Q: What does EAM (force field) give for FePdNi (No. 44)?
A: The cell volume V (Z = 2) is 75.77 Å³.

Task: estimate the r2SCAN+rVV10 result for Na2FeSnS4 (No. 82).
Answer: cell volume V 387.7 Å³ and number of atoms in the cell 16